Simulation summary

Q: What does DFT-PBEsol give for Fe2ZrSi2 in I4/mmm?
A: The min. optical phonon freq. at Γ (imag. as negative) is 161.7 cm^-1, the average linear thermal expansion coefficient at room temperature is 6.896 ppm/°C, the Gruneisen gamma at room temperature is 1.538, the heat capacity at constant pressure (300 K) is 108.85 J/(mol K) and the S_298.15 is 117.35 J/(mol K).

Task: estimate the PET-OMAD-S (machine-learned potential) result for antifluorite K2Te.
Answer: min. optical phonon freq. at Γ (imag. as negative) 103.2 cm^-1, average linear thermal expansion coefficient at room temperature 24.07 ppm/°C, Gruneisen gamma at room temperature 1.048, heat capacity at constant pressure (300 K) 75.30 J/(mol K) and S_298.15 145.65 J/(mol K)

Task: estimate the DFT-PBEsol result for strontium palladium silicide (SrPd2Si2) in I4/mmm.
Answer: min. optical phonon freq. at Γ (imag. as negative) 104.3 cm^-1, average linear thermal expansion coefficient at room temperature 13.62 ppm/°C, Gruneisen gamma at room temperature 1.942, heat capacity at constant pressure (300 K) 120.65 J/(mol K) and S_298.15 165.85 J/(mol K)

Task: estimate the PET-OMAD-S (machine-learned potential) result for the Li-Ir-In compound LiIrIn2 in Fm-3m.
Answer: min. optical phonon freq. at Γ (imag. as negative) 125.3 cm^-1, average linear thermal expansion coefficient at room temperature 13.82 ppm/°C, Gruneisen gamma at room temperature 1.966, heat capacity at constant pressure (300 K) 95.72 J/(mol K) and S_298.15 145.24 J/(mol K)

Q: What does DFT-PBEsol give for Al2BSb3 in P3m1?
A: The min. optical phonon freq. at Γ (imag. as negative) is 43.12 cm^-1, the average linear thermal expansion coefficient at room temperature is 5.012 ppm/°C, the Gruneisen gamma at room temperature is 0.639, the heat capacity at constant pressure (300 K) is 132.60 J/(mol K) and the S_298.15 is 181.50 J/(mol K).

Q: What does DFT-PBEsol give for potassium silver phosphide (K2AgP) in Cmcm?
A: The min. optical phonon freq. at Γ (imag. as negative) is 71.56 cm^-1, the average linear thermal expansion coefficient at room temperature is 28.70 ppm/°C, the Gruneisen gamma at room temperature is 1.471, the heat capacity at constant pressure (300 K) is 99.44 J/(mol K) and the S_298.15 is 163.36 J/(mol K).

Q: What does DFT-PBEsol give for sodium indium oxide (NaInO2) in R-3m?
A: The min. optical phonon freq. at Γ (imag. as negative) is 146.6 cm^-1, the average linear thermal expansion coefficient at room temperature is 13.97 ppm/°C, the α⊥c(300 K) is 10.31 ppm/°C, the CTE ∥ c at room temperature is 21.31 ppm/°C, the Gruneisen gamma at room temperature is 1.434 and the heat capacity at constant pressure (300 K) is 85.52 J/(mol K).

Task: estimate the DFT-PBEsol result for fluorite-type CuAl2 in Fm-3m.
Answer: min. optical phonon freq. at Γ (imag. as negative) 268.1 cm^-1, average linear thermal expansion coefficient at room temperature 11.53 ppm/°C, Gruneisen gamma at room temperature 1.530, heat capacity at constant pressure (300 K) 68.79 J/(mol K) and S_298.15 75.84 J/(mol K)
When CuAl2 (I4/mcm) is measured, the linear thermal expansion coefficient is 16.1 10⁻⁶/K and the heat capacity is 73.56 J/(mol K) (290 to 373 K, mean over 17-100 C).